Computed values

When K2Pd3Tl in No. 166 is calculated with r²SCAN, the reflectance (450 nm) is 51 %, the reflectance (550 nm) is 49 %, the reflectance (633 nm) is 49 % and the reflectance (650 nm) is 50 %.